DFT results

MnRu (Pm3̄m); r2SCAN + spin-orbit coupling; spin magnetization μ₀M: 1.36 T